DFT results

Compound & Space group & Functional & Result \\
\hline
RuTa$_{4}$S$_{8}$ & P6$_{3}$/mmc & r2SCAN & volume of the conventional unit cell 457.9 Å³; number of atoms in the cell 26 \\
Sc$_{5}$Re$_{2}$C$_{7}$ & Cmmm & r2SCAN & volume of the conventional unit cell (28 atoms) 341.0 Å³; volume per atom 12.18 Å³ \\
V2MoN3 & R-3m & PBE & volume of the conventional unit cell (hexagonal axes) 163.3 Å³; number of atoms in the cell 18 \\
Ag8InSn2 & C2/m & HSE06 & volume of the conventional unit cell (Z = 2) 424.1 Å³ \\